DFT results

formula & symmetry & functional & remark & net moment [μB/formula unit] \\
\hline
Ag₂MgSiSe₄ & I-42m & r2SCAN+rVV10 & - & 0.00 \\
Ba2UCrO6 & Fm-3m & HSE06 & other calculations of this phase find no net moment & 4.0 \\
Li₇TaO₆ & R3 & r2SCAN & - & 0.00 \\
CuGa₃O₆ & P-1 & r2SCAN & - & 0.00 \\
TiTa₅W₅B₂ & Amm2 & r2SCAN & - & 0.00 \\
BaAuBi & F-43m & PBE & - & 0.00 \\
VCr₂Pt₈ & Immm & HSE06 & other calculations of this phase find no net moment & 7.00 \\
ZrPt₂Zn & Fm-3m & r2SCAN & - & 0.00 \\
La₃Sc₂AlO₉ & C2/c & SCAN & - & 0.00 \\
KLiTiCrSe₄ & P2/m & HSE06 & another spin order may be lower & 4.0 \\
MoBO4 & I41/amd & r2SCANh & - & 0.00 \\
L21 MnCo₂Al & - & PBEsol & - & 4.01 \\